DFT results

tetragonal Zn3TaHf4 (P4/mmm) / r2SCAN meta-GGA / formation energy relative to the convex hull: 47 meV/atom / E_coh: 4.88 eV per atom / total DOS at the Fermi energy: 0.64 per eV per atom / γ_bare: 12.08 mJ/(mol K²) / mass per unit volume: 12.31 g/cm3 / formation energy with SOC: -0.155 eV per atom
tetragonal RhCaN (P4/mmm) / PBEsol+DMFT / Sommerfeld coefficient γ: 4.002 mJ/(mol K²)